Q: What does GGA-PBEsol give for Rb₆Au₄BrCl in I4/mmm, #139?
A: The lowest Γ-point phonon frequency excluding acoustic modes (imaginary reported as negative) is 11.01 cm⁻¹.

Task: estimate the HSE06+BSE result for hexagonal perovskite BaNiO₃.
Answer: excitation energy of the lowest-lying bright excitonic state 2.750 eV

Q: What does r²SCAN give for MoIr3Ni2 in C2/m?
A: The density of states N(E) averaged over approximately EF ± 0.2 eV is 0.866 states/eV per atom.

Task: estimate the r²SCAN result for Ba₂PdGa₇ in P4̄m2, #115.
Answer: hyperbolic bandwidth 0.00 eV and mean interband ε″ (800–2500 nm) 34

Q: What does r²SCAN give for Nb₈Ru in I4/mmm, #139?
A: The ε2^inter(0.5 eV) is 120, the ε2^inter(0.75 eV) is 59, the ε2^inter(1 eV) is 42, the ε2^inter(1.25 eV) is 32, the ε2^inter(1.5 eV) is 28 and the ε2^inter(2 eV) is 29.

Task: estimate the r2SCAN+D4 result for Cd₂Hg₃ZnS₆ in Cm, #8.
Answer: CBM effective mass 0.09 m_0

Q: What does r²SCAN give for ThNi₂Ge₂ in I4/mmm, #139?
A: The optical dielectric constant (real part, 633 nm) is 3.3 and the Im(ε) at 633 nm is 16.

Task: estimate the PBEsol+D3(BJ) result for Ga substituting for In (site 1 of 4) in a sheet of In4Se3S (6.25% Ga).
Answer: valence band maximum below the vacuum level 6.00 eV

Task: estimate the r2SCAN with spin–orbit coupling result for NaBaBi in P-62m.
Answer: valence-band spin splitting 0.00 meV and spin splitting ΔCB 0.00 meV

Q: What does HSE give for C₈H₁₅Cl₃N₂O₄ in P2₁, #4?
A: The theoretical band-gap energy is 5.89 eV.

Task: estimate the GGA-PBEsol result for a neutral Cu-site vacancy in NbCo₄Cu in F4̄3m, #216 (simulation box of 24 atoms) (remark: doubtful).
Answer: net spin magnetic moment per cell 11.6 μB

Q: What does r²SCAN give for LaNi in Cmcm, #63?
A: The EPC constant λ is 0.74, the relative contribution of the three lowest phonon branches to λ is 49 %, the superconducting transition temperature is 2.6 K, the anisotropic Tc is 2.7 K, the superconducting transition temperature from the McMillan formula is 2.8 K and the Tc^AD is 2.9 K.